First-principles data

ZrFe$_5$O$_8$ (space group R3m, #160) by HSE06 hybrid DFT → calculated electronic band gap 1.76 eV
PtTaNbTe6 (space group Cm), -3% biaxial strain in the (001) plane by r2SCAN+rVV10 → calculated electronic band gap 0.00 eV
C12H12N2Te2 (space group P-1), at 6 GPa by HSE06+D3 → calculated electronic band gap 1.79 eV
PuS2Br2 (space group C2/m) by HSE06 hybrid DFT → calculated electronic band gap 1.39 eV
Sc2ZrSnO6 (space group R3) by HSE06 hybrid DFT → calculated electronic band gap 3.26 eV
germanium disulfide (space group P2$_1$/c, #14) by SCAN+rVV10 → calculated electronic band gap 2.51 eV; vs lab value: GeS2 (amorphous): optical gap = 3.15 eV
CaYS2 (space group P4/mmm) by vdW-DF3-opt2 → calculated electronic band gap 0.00 eV
EuRb$_2$P$_2$O$_7$ (space group C2/c, #15) by HSE06 hybrid DFT → calculated electronic band gap 2.58 eV
VSe2 (space group R3m) by HSE06 hybrid DFT → calculated electronic band gap 0.67 eV
InSr$_2$O$_3$Cl (space group P4/nmm, #129), constrained to the Ba$_2$InO$_3$Cl lattice by r2SCAN+D3(BJ) → calculated electronic band gap 2.68 eV
NbTi$_5$C$_6$ (space group C2/m, #12) by r2SCAN meta-GGA → calculated electronic band gap 0.00 eV
MgCd2P2 (space group P-3m1) by HSE06 with spin-orbit coupling → calculated electronic band gap 0.95 eV